GGA-PBE gives Ni5Se8 (C2/m) a cell volume V (Z = 2) of 462.6 Å³.
SOGGA gives FeIr4 (#87) (remark: not the ground state) a volume of the unit cell (Z = 2) of 134.1 Å³.
r²SCAN gives Li3CoMn2O6 (#5) a unit cell volume (Z = 2) of 211.0 Å³.
r²SCAN predicts that V5Cu (Cmmm) has a cell volume V of 155.6 Å³ and a number of atoms in the cell of 12.
PET-OMat-S (machine-learned potential) gives Pt2Pb3 (#164) a cell volume of 126.4 Å³ and a number of formula units Z of 1.
r²SCAN predicts that LaMnO3 (lanthanum manganite) (#74) has a unit-cell volume (20 atoms) of 239.6 Å³.
PET-OMat-S (machine-learned potential) gives Ti2Si (#194) a cell volume (6 atoms) of 90.81 Å³.
GFN1-xTB (tight binding) predicts that SnSi11 (P1) has a volume of the conventional unit cell of 271.5 Å³ and a number of atoms in the cell of 12.
GGA-PBEsol predicts that MgZrAg (#129) has a volume of the conventional unit cell (Z = 2) of 119.6 Å³ and a volume per atom of 19.93 Å³.
r²SCAN+rVV10 gives Ag2PdBr6 (#163) a volume of the conventional unit cell of 467.3 Å³, a number of atoms in the cell of 18 and a volume per atom of 25.96 Å³.
r²SCAN predicts that PdIrTeO6 (#163) has a unit-cell volume (Z = 2) of 211.3 Å³.
MACE-MPA-0 (machine-learned potential) predicts that K4TlInCl6 (C2/m) has a cell volume V of 810.5 Å³ and a number of formula units Z of 2.
r²SCAN predicts that MoTiAl2 (P4/mmm) has a conventional cell volume of 61.52 Å³ and a number of atoms in the cell of 4.
r²SCAN gives Ba2VS4 (I4/mmm) a cell volume (Z = 2) of 345.0 Å³.
r²SCAN gives BaPt4Sn6P6 (#148) a cell volume V (hexagonal axes) of 2085 Å³ and a number of formula units Z of 6.
r²SCAN gives K2Pb2O3 (#155) a volume of the conventional unit cell (hexagonal axes, Z = 3) of 473.6 Å³.